DFT results

Na2CuF4 (space group P21/c); MACE-MPA-0 (machine-learned potential); conventional cell volume 183.2 Å³; number of formula units Z 2; volume per atom 13.08 Å³
lanthanum thallium telluride LaTlTe₂ (space group R-3m, rhombohedral); MACE-MPA-0 (machine-learned potential); unit-cell volume (hexagonal axes, 12 atoms) 467.0 Å³
zirconium titanium nitride Zr₂TiN (space group P6₃/mmc, hexagonal); DFT-r2SCAN; unit cell volume 134.5 Å³; number of formula units Z 2
Ge₂PbC₃ (space group P3m1, trigonal); DFT-r2SCAN; volume of the unit cell 86.53 Å³; number of formula units Z 1
strontium magnesium phosphide SrMg₂P₂ (space group P-3m1, trigonal); DFT-r2SCAN; cell volume (Z = 1) 115.8 Å³; volume per atom 23.15 Å³
Sc₃MgAg₂ intermetallic (space group P4/mmm, tetragonal); DFT-r2SCAN; unit cell volume (Z = 1) 126.3 Å³; volume per atom 21.06 Å³
CoPt3 (space group Pm-3m); AM05; conventional cell volume (4 atoms) 55.68 Å³; volume per atom 13.92 Å³
copper palladium fluoride Cu₂PdF₈ (space group C2/m, monoclinic); r²SCAN+rVV10; cell volume 261.8 Å³; number of formula units Z 2
RbMnCl₃·2H₂O (space group P-1, triclinic); r²SCAN+U; unit cell volume (Z = 2) 357.5 Å³; volume per atom 16.25 Å³
mercury indium selenide HgIn₂Se₄ (space group I-42m, tetragonal); DFT-r2SCAN; volume of the unit cell 407.8 Å³; number of atoms in the cell 14
strontium hafnium iodide SrHfI₂ (space group P-3m1, trigonal); SevenNet-l3i5 (machine-learned potential); unit cell volume 118.2 Å³; number of atoms in the cell 4
GeSi2 (space group P3m1); GFN1-xTB (tight binding); cell volume V 272.3 Å³; number of atoms in the cell 12